Computed values

r²SCAN run on half-Heusler TmNiBi finished: Pugh ratio (K/G) = 1.59, longitudinal wave velocity = 3.90 km s⁻¹, transverse elastic wave velocity vt = 2.28 km s⁻¹, Debye velocity = 2.53 km s⁻¹, Debye temperature (ΘD) = 271 K, theoretical minimum κL = 0.61 W m⁻¹ K⁻¹
r2SCAN+rVV10 run on HgCr2O7 (space group No. 145) finished: conduction-band effective mass = 4.50 mₑ
r²SCAN run on GaSb, migration of the Ta interstitial, 1+ charge state, unpaired electrons: 2 (remark: The search reached its limit of time before it had tried every likely hop, so a lower path is likelier than usual) finished: migration barrier in all three dimensions = 1.32 eV
OFR2 run on Ti4Al5 (space group No. 139) finished: density of states within about 0.2 eV of the Fermi energy = 0.792 states/eV per atom